Calculated properties

Q: What does DFT (PBEsol) give for Ra4SrO5 (radium strontium oxide) [No. 87]?
A: The volume of the conventional unit cell (20 atoms) is 430.4 Å³.

Q: What does HSE06 hybrid DFT give for LaAgOS [No. 129]?
A: The unit cell volume is 150.7 Å³ and the number of atoms in the cell is 8.